compound  symmetry  case  method  remark  result
Sr2RhO4  I41/acd  dilute Si solute  r²SCAN  it replaces Rh; with a chemical potential of -1.2 eV for the replaced atom  heat of solution from its element -6.84 eV
CaCu6O8  Fm-3m  N substituting for O, 1 in 32  vdW-DF2  -  density of states within about 0.4 eV of the Fermi level 0.514 states/eV per atom
TaNb₂Si₃C₆  P3m1  -  vdW-DF2  -  density of states within about 0.4 eV of the Fermi level 0.330 states/eV per atom
LaMg₃As₃  P6₃/mmc  -  r²SCAN+rVV10  -  shear modulus 34.8 GPa; Young's modulus 87.2 GPa; Poisson ratio 0.25; density 4.10 g/cm³; hydrostatic bulk modulus 58.6 GPa; universal anisotropy index 0.07
Sr₃Y₂Ge₃O₁₂  Ia3̄d  -  r²SCAN  -  mean Bader basin volume (Sr) 16.3 Å³; mean Bader basin volume (Y) 12.2 Å³; mean Bader basin volume (Ge) 8.1 Å³; mean Bader basin volume (O) 15.3 Å³
CrZn  Pm3̄m  -  MACE-MPA-0 (machine-learned potential)  doubtful: the cell is unstable against strain in DFT  shear modulus (Hill average) 58.06 GPa; Young's modulus (Hill average) 145.1 GPa; Poisson's ratio (Hill average) 0.250; longitudinal speed of sound in a polycrystal 5.068 km/s; transverse speed of sound in a polycrystal 2.926 km/s; elastic Debye temperature 397.8 K
Ba₂Si₅N₈  Pmn2₁  -  r²SCAN  -  bulk modulus 174 GPa
Cu₂InGaTe₄  I4̄  -  Boltzmann equation in r²SCAN+rVV10  -  share of the lattice thermal conductivity that is tunnelling between modes at 300 K by the Boltzmann equation in r2SCAN 1.06 %; ratio of the best direction's lattice thermal conductivity to the worst's at 300 K by the Boltzmann equation in r2SCAN 1.07; lattice thermal conductivity in its worst direction at 300 K by the Boltzmann equation in r2SCAN 8.17 W/(m K); mean width of the phonons, as a share of their frequency, at 300 K by the Boltzmann equation in r2SCAN 1.21 %; mean lattice thermal conductivity in r2SCAN with dispersion forces at 300 K 8.56 W/(m K)